First-principles data

compound & space group & system & theory & remark & result & measured \\
\hline
YMg3Co8 & R3m & - & DFT-r2SCAN & - & net magnetization 1.01 μB/atom & - \\
Ba2MgSi2O7 & P-421m & at 300 K & DFT-r2SCAN & - & lattice thermal conductivity along the a axis 4.1 W m⁻¹ K⁻¹; phonon thermal conductivity along b 4.1 W m⁻¹ K⁻¹; lattice thermal conductivity along the c axis 2.7 W m⁻¹ K⁻¹ & - \\
ringwoodite (magnesium orthosilicate) & - & - & DFT-r2SCAN & - & theoretical energy gap 5.98 eV & Mg2SiO4 (forsterite, Pnma): band gap 8.4 eV (single crystal) \\
cubic TiW(100) [bcc (100)]/trigonal SiO2(01-11) junction & - & - & r²SCAN+rVV10 & - & minimum interfacial distance 1.95 angstrom & - \\
ordered Rb1.5Na0.5ThS3 & C2/m, #12 & - & r²SCAN+rVV10 & - & root-mean-square displacement of rubidium atoms along a at 298 K 0.142 angstrom; rms displacement of Rb along the b axis at 298 K 0.138 angstrom; rms vibrational amplitude of rubidium in the c direction at 298 K 0.121 angstrom; root-mean-square displacement of sodium atoms along a at 298 K 0.141 angstrom; rms displacement of Na along the b axis at 298 K 0.144 angstrom; rms vibrational amplitude of sodium in the c direction at 298 K 0.155 angstrom & - \\
MnO28P8Zr3 & P1, #1 & - & HSEsol & - & theoretical energy gap 3.52 eV & - \\
Tl5AsSe4Br2 & Amm2 & - & r²SCAN+rVV10 & - & Br NQCC (absolute value) 55.0 MHz; highest Br NQR frequency 27.5 MHz & - \\
Pt2Sn3 & P21/m, #11 & +1.5% biaxial strain parallel to (010) & DFT-r2SCAN & - & cell parameter a 6.689 angstrom; b-axis length 3.861 angstrom; c lattice constant 8.923 angstrom; mass density 10.78 g/cm³; avg. NN distance rNN 2.687 angstrom; min. Pt–1NN distance 2.665 angstrom & - \\
H-phase Ti2AlN(0001)/rhombohedral CaCN2(01-12) junction & - & - & r²SCAN+rVV10 & this method failed a lab check: work of separation & separation work 1.53 J/m2 & - \\
In2Nb6Ti & C2/m, #12 & - & DFT-r2SCAN & - & electric field gradient Vzz at Ti 5.80 ×10²¹ V/m²; Ti quadrupolar asymmetry parameter ηQ 0.73; Ti NQCC (absolute value) 34.6 MHz; highest Ti NQR frequency 7.00 MHz; electric field gradient Vzz at In 7.54 ×10²¹ V/m²; In quadrupolar asymmetry parameter ηQ 0.07 & - \\
ordered Ba0.75Sr0.25MoO4 & P1, #1 & - & DFT-r2SCAN & signs depend on the cell's orientation & piezoelectric coefficient d11 0.1 pC/N; piezoelectric coefficient d12 0.6 pC/N; piezoelectric coefficient d13 -0.8 pC/N; piezoelectric coefficient d14 -1.3 pC/N; piezoelectric coefficient d15 0.5 pC/N; piezoelectric coefficient d16 1.6 pC/N & - \\
magnesium bromide & P-3m1, #164 & - & r²SCAN+rVV10 and r²SCAN & - & Fröhlich polaron constant α of conduction electrons 1.42; electron polaron binding energy Ep 53 meV; electron polaron mass 0.38 m_0; hole Fröhlich coupling constant 3.59; stabilisation energy of the hole polaron 140 meV; average longitudinal optical (LO) phonon energy 37 meV & - \\
Br6In2MgSn & R3, #146 & - & r²SCAN+rVV10 & - & electric field gradient Vzz at Mg 0.125 ×10²¹ V/m²; Mg quadrupolar asymmetry parameter ηQ 0.00; Mg NQCC (absolute value) 0.602 MHz; highest Mg NQR frequency 0.181 MHz; electric field gradient Vzz at Sn 1.73 ×10²¹ V/m²; Sn quadrupolar asymmetry parameter ηQ 0.00 & - \\
Bi2CaNa2Zn & Pmc21, #26 & - & r²SCAN+rVV10 & - & electric field gradient Vzz at Ca 0.81 ×10²¹ V/m²; Ca quadrupolar asymmetry parameter ηQ 0.46; Ca NQCC (absolute value) 0.800 MHz; highest Ca NQR frequency 0.168 MHz; electric field gradient Vzz at Zn 2.32 ×10²¹ V/m²; Zn quadrupolar asymmetry parameter ηQ 0.93 & - \\
Sr3CoRuO6 & C2/c & at 300 K & r²SCAN+U & - & median mean free path (MFP) of heat-conducting phonons 23 nm; median phonon group velocity (heat-carrying modes) 3.1 km/s; median phonon scattering time for heat-carrying modes 5.7 ps & - \\
Ge2LaRu2 & I4/mmm, #139 & - & DFT-r2SCAN & - & intraband plasma frequency Ωp 4.0 eV; RMS Fermi speed 0.55 ×10⁶ m/s; Fermi-level density of states g(EF) summed over spin 0.37 per eV per atom; electron-phonon coupling parameter λep 0.25; transport electron-phonon coupling constant 0.27; energy below which phonons contribute 50% of the transport coupling constant λtr 13 meV & - \\
MgCd3S4 & P-43m & - & PBEsol, with the gap widened to HSE06's & - & ion-clamped dielectric constant (Eg increased to the HSE06 value) 4.8; static dielectric constant ε0 with a scissor correction to the HSE06 gap 8.1 & - \\
In3TiZr5 & P63/mcm, #193 & - & DFT-r2SCAN & - & electric field gradient Vzz at Ti -1.31 ×10²¹ V/m²; Ti quadrupolar asymmetry parameter ηQ 0.01; Ti NQCC (absolute value) 7.81 MHz; highest Ti NQR frequency 1.67 MHz; electric field gradient Vzz at In -5.19 ×10²¹ V/m²; In quadrupolar asymmetry parameter ηQ 0.12 & - \\
NaLiPbGeS4 & I-4 & - & PET-OMat-S (machine-learned potential) & doubtful: the cell and its end members may not have kept one structure & mixing energy relative to Li2PbGeS4 and Na2PbGeS4 in the I-42m structure 1.174 meV atom⁻¹ & - \\
Ba2P2Zn & Ibam, #72 & - & DFT-r2SCAN & - & ΔEf -1.10 eV/atom & - \\
Cu6Ga14GeNi12Sc6 & Pm-3, #200 & - & DFT-r2SCAN & - & mass density 7.48 g/cm³; formation energy with respect to competing phases 16 meV atom⁻¹; cohesive energy Ec 4.27 eV/atom; density of states at the Fermi energy 0.48 per eV per atom & - \\
HfS5SeSn2 & Cm, #8 & -3% uniaxial deformation along [001] & GW (G0W0@PBE) & - & theoretical energy gap 1.37 eV & - \\
La3IrBr3 & I4132 & - & r²SCAN+rVV10 & - & bulk modulus K 33 GPa & - \\
IrNi2PdSi2 & P4mm, #99 & - & DFT-r2SCAN & - & elastic constant C11 282 GPa; elastic constant C12 217 GPa; elastic constant C13 183 GPa; elastic constant C33 398 GPa; elastic constant C44 90.3 GPa; elastic constant C66 124 GPa & - \\
ordered Hf0.75Zr0.25Pd3 & P4/mmm, #123 & - & DFT-r2SCAN & - & PDOS(EF) of hafnium 5d orbitals per eV per atom of Hf 0.22; PDOS(EF) of zirconium 4d orbitals per eV per atom of Zr 0.56; PDOS(EF) of palladium 4d orbitals per eV per atom of Pd 0.037 & - \\
melt-quenched amorphous 89.5TiO2–5.3Bi2O3–5.3WO3 (mol%) & - & - & r²SCAN+rVV10 & a learned potential made the glass & optical dielectric constant 5.68; ε_static 33.5 & - \\
gadolinium tungstate & Pbcn, #60 & - & r²SCAN+U & - & ΔEf -2.74 eV/atom & Gd2W3O12 (C2/c): formation enthalpy -4607 kJ/mol (298 K) \\
RbAu3Tl4 & P4/mmm & - & DFT-r2SCAN & - & volume per atom 28.5 Å^3/atom & - \\
Ge2HfTa2(100) & P4/mbm, #127 & slab thickness = 3.5 Å & DFT-PBEsol & - & E_surf 2.51 J/m2 & - \\
ordered Mg0.5Hg0.5Se0.5S0.5 & R3m, #160 & - & r²SCAN with spin–orbit coupling & The undoped crystal's own electrons and holes change the coefficient by 10 μV/K or more up to 10¹⁸ per cm³ at 900 K, and the second set's often at heavier doping and lower temperature too. Those values hang on the gap, and on giving electrons and holes the same relaxation time. r2SCAN usually makes a gap too narrow. HSE06 gives these bands a gap of 1.12 eV & intrinsic σ/τ along the a axis at 600 K 0.0049 ×10¹⁸ per Ω m s; intrinsic σ/τ along the a axis at 900 K 0.088 ×10¹⁸ per Ω m s; ratio of c-axis electrical conductivity to relaxation time at 600 K without doping 0.0026 ×10¹⁸ per Ω m s; ratio of c-axis electrical conductivity to relaxation time at 900 K without doping 0.049 ×10¹⁸ per Ω m s & - \\
BeCrEr3S7 & P63, #173 & - & r²SCAN and PBEsol+U & - & high-frequency dielectric constant ε∞ 8.28; phonon contribution to the static permittivity 8.38; refractive index 2.88; birefringence 0.110; below-gap reflectance 0.234; electronic polarizability αe 39.5 Å³ per formula unit & - \\
Nd4O19Os6 & I23, #197 & - & DFT-r2SCAN & 4f levels left out & energy above the convex hull 2 meV atom⁻¹; mass density 9.33 g/cm³; total magnetic moment μ_tot excluding 4f electrons 2 μB per formula unit; formation energy per atom including spin-orbit coupling -2.030 eV/atom & - \\